Calculated properties

Within r2SCAN, LuNaP$_{2}$S$_{6}$ [P-1] is found to have a m$_{e}$* at 42° from the (010) plane normal of 0.63 m₀, an electron effective mass along a direction 42° from [001] of 1.6 m₀ and an electron effective mass in a direction tilted 3 degrees from the a axis of 2.6 m₀.
Within r2SCAN, RaTe2O6 [Cmcm] is found to have an electron effective mass along the a axis of 0.67 m₀, a c-axis electron effective mass of 1.5 m₀ and an electron effective mass along b of 1.8 m₀.
OsFr$_{5}$O$_{6}$ [C2/m] was studied in r2SCAN, where its effective electron mass m*$_{e}$ (∥ [101]) equals 0.94 m₀, its electron effective mass along b equals 3.6 m₀ and its electron m* at 2° relative to [10−1] equals 4.5 m₀.
AgAsO2 [C2] was studied in r2SCAN, where its effective electron mass at 4° to the ab-plane normal equals 1.2 m₀, its electron effective mass in a direction tilted 4 degrees from the a axis equals 1.5 m₀ and its electron effective mass along b equals 2.0 m₀.
Within r2SCAN+U, Ga$_{4}$NiMgO$_{8}$ [R3m] is found to have an electron mass m* in the basal (ab) plane of 0.29 m₀ and a c-axis electron effective mass of 0.28 m₀.
Within r2SCAN, Sc$_{2}$Gd$_{2}$BaO$_{7}$ [P4$_{2}$/mnm] is found to have an electron mass m* in the basal (ab) plane of 0.71 m₀ and a c-axis electron effective mass of 28 m₀.
Y$_{2}$PrK$_{3}$Te$_{6}$ [C2/m] was studied in r2SCAN+rVV10, where its electron effective mass along b equals 0.43 m₀, its electron effective mass along the a axis equals 0.43 m₀ and its out-of-plane (⊥ ab) electron effective mass m* equals 0.74 m₀.
Within r2SCAN, SnNa$_{2}$F$_{4}$ [C2/c] is found to have an electron eff. mass (11° off the (100) normal) of 0.57 m₀, an electron effective mass along b of 1.6 m₀ and an electron effective mass along a direction 11° from [001] of 1.6 m₀.
Within r2SCAN+U, Ce$_{2}$KBr$_{7}$ [Cmmm] is found to have a c-axis electron effective mass of 44 m₀.
Within r2SCAN+U, MnWO4 [Cmcm] is found to have an electron effective mass along the a axis of 5.6 m₀, an electron effective mass along b of 6.0 m₀ and a c-axis electron effective mass of 8.8 m₀.
Within r2SCAN, Cs2KAl3F12 [R-3m] is found to have an electron mass m* in the basal (ab) plane of 0.48 m₀ and a c-axis electron effective mass of 0.54 m₀.
β-U$_{2}$Na$_{2}$O$_{7}$ was studied in r2SCAN, where its electron effective mass along b equals 8.4 m₀ and its c-axis electron effective mass equals 14 m₀.
Rb2MoCl6 [R-3m] was studied in r2SCAN+U+rVV10, where its electron mass m* in the basal (ab) plane equals 6.0 m₀ and its c-axis electron effective mass equals 6.3 m₀.
TlH$_{3}$F$_{4}$ [R-3c] was studied in r2SCAN, where its electron mass m* in the basal (ab) plane equals 0.82 m₀ and its c-axis electron effective mass equals 0.61 m₀.
ZnTl$_{2}$Cl$_{4}$ [P2$_{1}$/m] was studied in r2SCAN+rVV10, where its electron effective mass along b equals 0.46 m₀, its electron effective mass in a direction tilted 17 degrees from the a axis equals 0.55 m₀ and its effective electron mass at 17° to the ab-plane normal equals 0.81 m₀.
AuBrF$_{6}$ [P2$_{1}$] was studied in r2SCAN+rVV10, where its electron effective mass along b equals 9.0 m₀, its electron m* at 3° relative to [101] equals 10 m₀ and its electron m* at 24° relative to [10−1] equals 17 m₀.